Calculated properties

Formula, Symmetry, Method, Result
hcp Pd, P63/mmc, r²SCAN, unit-cell volume (2 atoms) 30.01 Å³
Ba4AlNbO8, Cmmm, HSE, unit-cell volume (28 atoms) 425.3 Å³; volume per atom 15.19 Å³
zinc-blende GaSb, F-43m, WC, unit-cell volume (8 atoms) 233.5 Å³
Pd5PbSb, P4/mmm, r²SCAN, unit-cell volume (7 atoms) 125.2 Å³; volume per atom 17.89 Å³
HfSnS2Se2, Pm, PBE+D3(BJ), unit-cell volume (6 atoms) 143.3 Å³
Zr2ZnAl3, R-3m, r²SCAN, "unit-cell volume (hexagonal axes, Z = 3) 310.5 Å³; volume per atom 17.25 Å³"
GaIn3As3Sb, P3m1, r²SCAN, unit-cell volume 229.6 Å³; number of atoms in the cell 8
anti-CdCl2-type Y2C, -, optB88-vdW, "unit-cell volume (hexagonal axes, Z = 3) 204.1 Å³; volume per atom 22.68 Å³"
TaPt2Cu, I4/mmm, r²SCAN, unit-cell volume (Z = 2) 118.2 Å³; volume per atom 14.77 Å³
Co7Ni2Cu, P3m1, CHGNet 0.3.0 (machine-learned potential), unit-cell volume (10 atoms) 109.2 Å³
Ba2GeTe3, P-3m1, GGA-PBEsol, unit-cell volume 433.5 Å³; number of formula units Z 2; volume per atom 36.12 Å³
SnF3, P2_1/m, r2SCAN+rVV10, unit-cell volume 254.9 Å³; number of atoms in the cell 16
LaGdV2O8, I-4m2, MACE-MPA-0 (machine-learned potential), unit-cell volume 358.8 Å³; number of formula units Z 2
NaSrAlF6, P312, LDA, unit-cell volume (9 atoms) 119.4 Å³
La4SiSb2, I-42d, r2SCAN+rVV10, unit-cell volume (28 atoms) 874.4 Å³
PbZrO3, P4mm, r²SCAN, unit-cell volume 73.14 Å³; number of formula units Z 1; volume per atom 14.63 Å³
CsAgCl2, Fddd, GGA-PBE, unit-cell volume 2216 Å³; number of atoms in the cell 64
Li2NiBr5, Cm, GGA-PBEsol, unit-cell volume 391.1 Å³; number of atoms in the cell 16; volume per atom 24.44 Å³
Sc4RuNi2Zn, R-3m, MACE-MPA-0 (machine-learned potential), unit-cell volume (hexagonal axes) 402.8 Å³; number of formula units Z 3
Pt2NiTi3, R3m, r2SCAN+rVV10, unit-cell volume (hexagonal axes) 316.0 Å³; number of atoms in the cell 18; volume per atom 17.56 Å³
AgC4N3, R-3c, r²SCAN, unit-cell volume (hexagonal axes) 648.0 Å³; number of atoms in the cell 48; volume per atom 13.50 Å³
Ba2CdGa2O6, C2/m, HSE, unit-cell volume 357.5 Å³; number of atoms in the cell 22; volume per atom 16.25 Å³
Ruddlesden-Popper Sr2TiO4, I4/mmm, PET-OMat-S (machine-learned potential), unit-cell volume 195.3 Å³; number of formula units Z 2
TiMoPt2, P2_1/m, r²SCAN, unit-cell volume 1225 Å³; number of atoms in the cell 80